First-principles data

Formula	Space group	System	Functional	Remark	Result
In2NbO6Ta	No. 146	-	r²SCAN	-	calculated Kane energy at the minimum direct band gap 0.01 eV
AlCuGeSe4	No. 82	-	r2SCAN+rVV10	-	calculated Kane energy at the minimum direct band gap 4.30 eV
MgS4Zn3	No. 215	-	r²SCAN	-	calculated Kane energy at the minimum direct band gap 10.61 eV
4H-zinc monosulfide	No. 186	gap: G0W0, wavelength: 589, thickness: 500	r²SCAN	-	calculated Kane energy at the minimum direct band gap 7.21 eV
BaZn2O3	Immm	gap: HSE06, wavelength: 589, thickness: 500	r²SCAN	-	calculated Kane energy at the minimum direct band gap 1.84 eV
KPt2S3	No. 166	gap: HSE06, wavelength: 1550, thickness: 500	r²SCAN	-	calculated Kane energy at the minimum direct band gap 0.32 eV
CuFeO6Sm2	No. 14	-	r2SCAN+U	4f levels left out	calculated Kane energy at the minimum direct band gap 0.87 eV; calculated energy of the absorption threshold above the fundamental gap 0.23 eV; birefringence Δn at 589 nm 0.149; optical constant n at 589 nm 1.79